DFT results

[r2SCAN meta-GGA] Ga3InN2As2 (space group R3m), point defect O_N (next to 4 Ga), dopant: O, 25% (remark: doubtful): net spin moment of the cell = 0.247 μB, largest spin moment on one atom = 0.060 μB
[r²SCAN+U] LiMn2P2O8 (space group P2_1): energy above hull = 15 meV/atom, density = 3.49 g/cm³
[r²SCAN shifted to the HSE06 gap] Pu3YK4O12 (space group I4/mmm): calculated onset above band gap = 0.46 eV, onset of direct absorption at 10 per μm = 2.63 eV, direct absorption at 589 nm = 0.00 per μm, efficiency of an ideal solar cell 0.5 μm thick by direct absorption = 9.5 %
[r²SCAN with HSE06 band edges] Nb2Ba4TeO12 (space group R3m), point defect N_O, 9b (0.17 0.83 0.33), allowed μ_i giving the lowest defect E_form: formation energy with Fermi level at valence band top (charge +2) = 2.26 eV, formation energy with Fermi level at valence band top (charge +1) = 3.31 eV, formation energy with Fermi level at valence band top (charge 0) = 4.61 eV, formation energy with Fermi level at valence band top (charge -1) = 6.19 eV
[r2SCAN meta-GGA] LaRuCoB2 (space group I-4m2): density of states within about 0.2 eV of the Fermi level = 0.289 states/eV per atom, Drude plasma energy (mean over directions) = 2.750 eV, Drude plasma energy (in the basal plane) = 2.792 eV, Drude plasma energy (along c) = 2.664 eV, resistivity times mean free path, ρλ (mean over directions) = 29.11 10⁻¹⁶ Ω m², resistivity times mean free path, ρλ (in the basal plane) = 27.96 10⁻¹⁶ Ω m²
[r²SCAN with HSE06 band edges] Sr3BO3P (space group P6_3/mmc), point defect V_P, Δμ at the growth limit of lowest defect ΔH_f: formation energy with Fermi level in mid gap = 1.29 eV
[r2SCAN meta-GGA] HgMgS2 (space group Cm): formation energy = -0.90 eV/atom
[HSE06 + spin-orbit coupling] HgAg2SiTeSe3 (space group Cm): undoped conductivity over relaxation time (best conducting, 600 K) = 0.0031 ×10¹⁸ per Ω m s, undoped conductivity over relaxation time (best conducting, 900 K) = 0.076 ×10¹⁸ per Ω m s, undoped conductivity over relaxation time (second, 600 K) = 0.0020 ×10¹⁸ per Ω m s, undoped conductivity over relaxation time (second, 900 K) = 0.049 ×10¹⁸ per Ω m s, undoped conductivity over relaxation time (third, 600 K) = 0.0018 ×10¹⁸ per Ω m s, undoped conductivity over relaxation time (third, 900 K) = 0.042 ×10¹⁸ per Ω m s
[r²SCAN with HSE06 band edges] Sc2YN3 (space group P-3m1), point defect S_N, 1b (0 0 0.5), allowed μ_i giving the lowest defect E_form: formation energy with Fermi level in mid gap = 0.51 eV
[PBEsol + spin-orbit coupling] NaCl-type ThSe: electron phonon coupling lambda = 0.34, three lowest branches share of lambda = 88 %, superconducting temperature = 0.00 K, superconducting temperature anisotropic = 0.00 K, Sommerfeld coefficient with phonon enhancement = 4.5 mJ/(K² mol of formula units), states of both spins at Fermi level = 0.71 per eV per atom [experiment: superconducting temperature 1.7 K]
[r2SCAN meta-GGA] SnPtGd (space group P-62m), (11-21) surface: surface energy = 1.08 J/m2
[r2SCAN meta-GGA] half-Heusler BiNiZr: shear modulus = 45 GPa, Young's modulus = 120 GPa
[HSE06 hybrid DFT] amorphous Hf33.33O66.67, point defect H_i (remark: this method missed its lab check; a learned potential made the glass): standard deviation over sites of the vertical level above valence band (charge -1 to 0) = 0.19 eV
[HSE06 hybrid DFT] Pb2B2O5 (space group P1), point defect V_B, Wyck. 1a, frac. coords. 0.49 0.86 0.39: transition level above valence band (+2/+1) = 0.50 eV, transition level below conduction band (+2/+1) = 3.26 eV, transition level above valence band (+1/-1) = 1.51 eV, transition level below conduction band (+1/-1) = 2.25 eV, transition level above valence band (-1/-3) = 1.70 eV, transition level below conduction band (-1/-3) = 2.07 eV
[r2SCAN meta-GGA] Rb2CdPb (space group Cmcm): calculated least direct gap with spin-orbit coupling = 0.55 eV
[r²SCAN+rVV10] Ge0.938Fe0.062Se2 (space group I-42d), random alloy: formation energy = -0.28 eV/atom
[HSE06 hybrid DFT] Ac2CaH8 (space group Immm): calculated band gap = 2.39 eV
[DFT-LDA] RhAlF6 (space group R-3): formation energy = -2.69 eV/atom
[r2SCAN meta-GGA] W5Nb4La4O27 (space group P-3c1), wavelength: 633, thickness: 10: redness a* = 28, yellowness b* = 47, chroma C* = 55, share of sunlight that a flat surface absorbs = 44 %, transmittance of daylight through a film 10 nm thick = 88 %, width of the hyperbolic range of photon energy = 0.00 eV
[r2SCAN meta-GGA] Ca2Rh4IrB4 (space group Fmmm): elastic constant (C44) = 88.9 GPa, elastic constant (C55) = 82.7 GPa, elastic constant (C66) = 82.3 GPa
[r2SCAN meta-GGA] Fe2GeSi (space group P4/mmm), interstitial S: binding energy of one added S atom = -4.62 eV, volume that one added S atom takes up = 31.9 Å³, change of the cell's net moment with one S atom added = 6.36 μB
[HSE06 hybrid DFT] Ga7ScN8 (space group Cm), (021) surface, ScGa3N4 termination above Ga4N4, from the bulk band edges: surface ionization energy = 5.56 eV
[r²SCAN, for the best-conducting or the mean polarisation] Al8Si (space group I4/mmm): energy of the lowest plasmon for the best-conducting or the mean polarisation = 16.56 eV
[r2SCAN meta-GGA] Cu2MgGeSe4 (space group I-42m): bulk modulus = 63 GPa